DFT results

Crystal, Symmetry, System, Functional, Surface energy [J m-2]
Mg3ZnO4, P4/mmm, "(110) surface, 10.7 Å film", MACE-MPA-0 (machine-learned potential), 0.68
Ni6 Pt1 (100), "C2/m, monoclinic", 15.0-Å-thick slab, MACE-MPA-0 (machine-learned potential), 2.69
Al2 As1 Ga1 Sb2 (010), "Imm2, orthorhombic", 19.1-Å-thick slab, DFT-r2SCAN, 0.68
ScPd2Si2, I4/mmm, (112) surface, DFT-r2SCAN, 1.41